Simulation summary

Interstitial S in orthorhombic GeS2 (space group Fdd2) (in the growth that favours it most) was studied in r2SCAN+rVV10 with HSE06 band edges (remark: further charges may be stable; From another starting structure this defect rearranged the whole cell, so a lower form exists, its energies are upper limits, and its levels may be wrong), where its energy of defect formation with the Fermi level at the gap centre equals 0.98 eV. A Cd_{i} center in cadmium zinc selenide (Cd2ZnSe3) (space group Imm2) (in the growth limit that most favours this defect) was studied in r2SCAN+rVV10 with HSE06 band edges (remark: further charges may be stable), where its energy of defect formation with the Fermi level at the gap centre equals 1.00 eV. Within r2SCAN with HSE06 band edges, a V_{S} center in argyrodite Ag7PS6 (4a site (0.97, 0.97, 0.97), most favorable growth conditions for the defect) is found to have an energy of defect formation with the Fermi level at the gap centre of 0.78 eV. Within r2SCAN+rVV10 with HSE06 band edges, a V_{P} center in Cd2Sn2SbP3 (space group C2) (2b site (0, 0.77, 0.5), under growth conditions most favorable to the defect) (remark: further charges may be stable) is found to have an energy of defect formation with the Fermi level at the gap centre of 0.75 eV. An Al_{Zn} center in potassium zinc fluoride (K3Zn2F7) (space group I4/mmm) (in the growth limit that most favours this defect) was studied in r2SCAN with HSE06 band edges (remark: further charges may be stable), where its energy of defect formation with the Fermi level at the gap centre equals -0.55 eV. Within r2SCAN with HSE06 band edges, a H_{i} center in Ag3Cu3P2S8 (space group P1) (in the growth limit that most favours this defect) is found to have an energy of defect formation with the Fermi level at the gap centre of 1.84 eV. A V_{Zn} center in Zn3Te2Se (space group Cc) (4a site (0, 0.08, 0), most favorable growth conditions for the defect) was studied in r2SCAN+rVV10 with HSE06 band edges (remark: further charges may be stable), where its energy of defect formation with the Fermi level at the gap centre equals 0.59 eV. A Ge_{i} center in clinoenstatite-type magnesium metagermanate (in the growth limit that most favours this defect) was studied in r2SCAN with HSE06 band edges (remark: further charges may be stable), where its energy of defect formation with the Fermi level at the gap centre equals 4.29 eV. An As_{Sb} center in zirconium platinum gallium antimonide (Zr2Pt2GaSb) (space group I-42d) (in the growth limit that most favours this defect) was studied in r2SCAN with HSE06 band edges, where its energy of defect formation with the Fermi level at the gap centre equals 0.26 eV. A V_{O} center in calcium magnesium oxide (Ca2MgO3) (space group P-3m1) (2d (1/3, 2/3, z) with z = 0.85, growth limit where the defect's ΔH_f is lowest) was studied in r2SCAN with HSE06 band edges (remark: further charges may be stable), where its energy of defect formation with the Fermi level at the gap centre equals 0.11 eV. Ag on Cd's site in Ag2CdSiTe4 (space group I-42m) (in the growth that favours it most) was studied in r2SCAN+rVV10 with HSE06 band edges, where its energy of defect formation with the Fermi level at the gap centre equals -0.04 eV. Within r2SCAN with HSE06 band edges, a Cr_{Sc} center in Ba2ScO3F (space group I4mm) (in the growth limit that most favours this defect) is found to have an energy of defect formation with the Fermi level at the gap centre of -0.09 eV. A P_{Si} center in silicon diselenide (SiSe2) (space group P2_1/c) (Wyck. 4e, frac. coords 0.36 0.2 0.36, defect's lowest-energy growth limit) was studied in r2SCAN+rVV10 with HSE06 band edges, where its energy of defect formation with the Fermi level at the gap centre equals 0.84 eV. F on Te's site in Cu2CdSiTe2Se2 (space group Fmm2) (in the growth that favours it most) was studied in r2SCAN+rVV10 with HSE06 band edges, where its energy of defect formation with the Fermi level at the gap centre equals 1.78 eV. A P_{Si} center in silicon disulfide (SiS2) (space group P2_1/c) (in the growth limit that most favours this defect) was studied in r2SCAN+rVV10 with HSE06 band edges, where its energy of defect formation with the Fermi level at the gap centre equals 0.69 eV. Within r2SCAN with HSE06 band edges, Cl on S's site in Be2SeS (space group I-42d) (in the growth that favours it most) is found to have an energy of defect formation with the Fermi level at the gap centre of 0.83 eV.